First-principles data

PBEsol+DMFT run on trigonal HfVS3Te (P3m1), biaxially strained by +3% in the (0001) plane finished: electronic specific heat coefficient = 57.888 mJ/(mol K²)
r²SCAN run on monoclinic LaAg2Zn (C2/c) finished: energy above the ground-state hull = 38 meV atom⁻¹, atomization energy per atom = 3.05 eV/atom, Fermi-level density of states = 0.49 per eV per atom, bare electronic specific heat coefficient γ = 4.64 mJ/(mol K²), mass per unit volume = 7.98 g/cc
r²SCAN run on Sc4SiCBi (Cmcm) finished: energy above the ground-state hull = 38 meV atom⁻¹, atomization energy per atom = 5.16 eV/atom, Fermi-level density of states = 0.69 per eV per atom, bare electronic specific heat coefficient γ = 11.41 mJ/(mol K²), mass per unit volume = 5.01 g/cc, formation energy with SOC = -0.767 eV/atom
r²SCAN run on trigonal Li2Mg6Au (P-3m1) finished: energy above the ground-state hull = 20 meV atom⁻¹, atomization energy per atom = 2.09 eV/atom, Fermi-level density of states = 0.29 per eV per atom, bare electronic specific heat coefficient γ = 6.21 mJ/(mol K²), mass per unit volume = 3.37 g/cc, formation energy with SOC = -0.223 eV/atom
r²SCAN run on hexagonal ZrPdCuAl (P63mc) finished: energy above the ground-state hull = 28 meV atom⁻¹, atomization energy per atom = 4.93 eV/atom, Fermi-level density of states = 0.64 per eV per atom, bare electronic specific heat coefficient γ = 6.00 mJ/(mol K²), mass per unit volume = 7.35 g/cc
r²SCAN run on rhombohedral La3Ni2Pt7 (R-3m) finished: energy above the ground-state hull = 18 meV atom⁻¹, atomization energy per atom = 6.01 eV/atom, Fermi-level density of states = 0.55 per eV per atom, bare electronic specific heat coefficient γ = 15.5 mJ/(mol K²), mass per unit volume = 14.23 g/cc, formation energy with SOC = -0.916 eV/atom
PBEsol+DMFT run on tetragonal MgNi2P2(100) surface (I4/mmm), 7.6 Å thin film finished: electronic specific heat coefficient = 7.595 mJ/(mol K²)
r²SCAN run on monoclinic Ca2GaSi2 (C2/m) finished: energy above the ground-state hull = 56 meV atom⁻¹, atomization energy per atom = 3.78 eV/atom, Fermi-level density of states = 0.39 per eV per atom, bare electronic specific heat coefficient γ = 4.55 mJ/(mol K²), mass per unit volume = 3.06 g/cc
r²SCAN run on LaPdCd (P-62m) finished: energy above the ground-state hull = 0.0 meV atom⁻¹, atomization energy per atom = 3.76 eV/atom, Fermi-level density of states = 0.70 per eV per atom, bare electronic specific heat coefficient γ = 4.95 mJ/(mol K²), mass per unit volume = 8.28 g/cc
PBEsol+DMFT run on hexagonal NbSe (P-6m2) finished: electronic specific heat coefficient = 4.268 mJ/(mol K²)
r2SCAN+rVV10 run on triclinic ZnIn2Se3S (P1) finished: vibrational entropy at 50 K = 39.9 J/(mol K), vibrational entropy at 100 K = 101.5 J/(mol K), vibrational entropy at 200 K = 196.7 J/(mol K), vibrational entropy at 298 K = 260.4 J/(mol K), vibrational entropy at 600 K = 378.7 J/(mol K), vibrational entropy at 1000 K = 466.9 J/(mol K)
r²SCAN run on orthorhombic Mg2Pd2Sn (Immm) finished: energy above the ground-state hull = 90 meV atom⁻¹, atomization energy per atom = 3.51 eV/atom, Fermi-level density of states = 0.37 per eV per atom, bare electronic specific heat coefficient γ = 4.35 mJ/(mol K²), mass per unit volume = 6.75 g/cc, formation energy with SOC = -0.526 eV/atom